| Formula | Symmetry | System | observed | Functional | Remark | Result |
|---|---|---|---|---|---|---|
| Ti2TaMo3 | No. 10 | - | - | GGA-PBEsol | - | frequency of the lowest Γ-point optical mode (negative values denote imaginary frequencies) 94.18 cm⁻¹; electron-phonon coupling constant λ 0.794; electronic mean free path ℓ at 300 K 3.355 nm |
| quartz-type GeO2 | - | vacancy–fluorine defect pair (Va_O–F_O) | - | PBE0 | F_O–v_O(+3) may not be converged | trap level E_t − E_v (+3/+1) 2.49 eV |
| double perovskite Sr2CoUO6 | - | - | - | r2SCAN+U | - | Sr-site V_zz -4.41 ×10²¹ V/m²; quadrupole asymmetry parameter for strontium 0.47; Sr quadrupolar coupling constant C_Q (absolute value) 32.5 MHz; highest NQR transition frequency for Sr 5.32 MHz; Co-site V_zz 9.53 ×10²¹ V/m²; quadrupole asymmetry parameter for cobalt 0.16 |
| RuAsTe | No. 14 | - | - | r2SCAN's bands fitted to HSE06's (with spin-orbit coupling) | - | input bandgap (HSE06+SOC) 1.62 eV |
| W6AlGe | No. 200 | - | - | r²SCAN | - | N(E_F) 0.44 per eV per atom |
| a-Hf-Si-Zr-O (cation ratio Hf:Si:Zr = 55:37:8) | - | - | - | r2SCAN+rVV10 | a learned potential made the glass | density ρ 6.205 g/cm3; Young modulus 99.276 GPa; avg. CN of cations 5.285; bond length averaged over all bonds 1.964 angstrom; E_form -3.401 eV atom⁻¹ |
| MgAu2SiS2TeSe | No. 9 | - | - | TM | - | density of states within about 0.4 eV of the Fermi energy 0.288 states/eV per atom |
| C9H7NO4Zn | No. 15 | vacant nitrogen site (Va_N), μ_i fixed by the host's decomposition phases | - | r2SCAN+rVV10 with HSE06 band edges | - | formation energy E_f of the defect with charge +1 for a Fermi level at the top of the valence band 1.53 eV; formation energy E_f of the defect with charge 0 for a Fermi level at the top of the valence band 2.22 eV; formation energy E_f of the defect with charge -1 for a Fermi level at the top of the valence band 5.32 eV |
| t-ZrO2 | - | lithium at the zirconium position (Li_Zr) | - | DD-RSH-CAM | further charges may be stable | trap level E_t − E_v (+2/0) 1.82 eV; trap depth E_c − E_t (+2/0) 4.84 eV; trap level E_t − E_v (0/−1) 1.87 eV; trap depth E_c − E_t (0/−1) 4.78 eV; trap level E_t − E_v (−1/−3) 2.44 eV; trap depth E_c − E_t (−1/−3) 4.22 eV |
| TiSnS2 | No. 166 | - | - | r²SCAN | - | Ti-3d N(E_F) per eV per Ti atom 1.44; Sn-5s N(E_F) per eV per Sn atom 0.080; Sn-5p N(E_F) per eV per Sn atom 0.44; S-3p N(E_F) per eV per S atom 0.11 |
| BaCuGaP2 | C2/m | - | - | r²SCAN | - | Ba-site V_zz 10.8 ×10²¹ V/m²; quadrupole asymmetry parameter for barium 0.83; Ba quadrupolar coupling constant C_Q (absolute value) 61.9 MHz; highest NQR transition frequency for Ba 34.3 MHz; Cu-site V_zz 2.38 ×10²¹ V/m²; quadrupole asymmetry parameter for copper 0.04 |
| TiV2Si2C5 | No. 156 | in the TiNb2Si2C5 lattice | - | HSE06 | - | theoretical band gap 0.00 eV |
| U2Mo3Si4 | No. 14 | - | - | r²SCAN | - | Si–Si nearest-neighbor distance 2.51 angstrom; Mo–Si nearest-neighbor distance 2.53 angstrom; U–Si nearest-neighbor distance 2.82 angstrom |
| Sm2RhGe3 | No. 191 | - | - | r²SCAN | 4f moments left out | net magnetic moment μ 0.00 Bohr magnetons per atom |
| orthorhombic PdS2 | - | - | density = 4.75 g/cm³ | rev-vdW-DF2 | - | density ρ 4.93 g/cm3; signed distance to the hull of all other phases (positive above) -27 meV per atom; N(E_F) 0.07 per eV per atom |
| PbSnS2 | No. 166 | - | PbSnS2 (teallite, Pnma): density = 6.36 g/cm³ (measured on mineral) | r²SCAN | - | density ρ 6.31 g/cm3; signed distance to the hull of all other phases (positive above) 53 meV per atom; cohesive energy 3.50 eV atom⁻¹ |
| RbLi7Si2O8 | C2/m | - | - | r²SCAN | - | elastic tensor component C44 43.1 GPa; elastic tensor component C55 37.2 GPa; elastic tensor component C66 41.0 GPa; elastic tensor component C15 9.0 GPa; elastic tensor component C25 2.1 GPa; elastic tensor component C35 -7.2 GPa |
| NdNi2Sn2 | P4/nmm | (100) surface, ending in NdNi2Sn2 over NdNi2Sn2 | - | r²SCAN | - | surface energy per unit area 1.18 J/m2 |
| Zn3Al | No. 166 | - | - | GGA-PBEsol | - | volume per atom 14.8 Å³ per atom |
| AsSeCl | C2/m | sheet, 1 layer | - | PBEsol+D3 | - | hole effective mass m_h* harmonically averaged over directions 0.633 m0 |
| ZrV5Ga2N2 | No. 38 | - | - | r²SCAN | - | volume per atom 12.6 Å³ per atom |
| Y2MnO4(AsO4) | I-4m2 | at 300 K | - | r2SCAN+U | - | lattice thermal conductivity 11 W/m·K; isotopically pure lattice thermal conductivity 11 W/m·K; lattice thermal conductivity at a grain size of 100 nm 7.0 W/m·K; lattice thermal diffusivity α_L 4.5 mm²/s; C_V/V 2.35 MJ/(m³ K); heat-capacity-weighted phonon–phonon linewidth in per cent of frequency 1.5 |
| Pd3Fe2Co | Cm | - | - | r²SCAN | - | net magnetic moment μ 1.50 Bohr magnetons per atom |
| Li4GaCr3O8 | No. 10 | - | - | r²SCAN | - | Curie–Weiss temperature -239 K; energy width of the spin-wave spectrum 42 meV; maximum magnon velocity 11 km/s |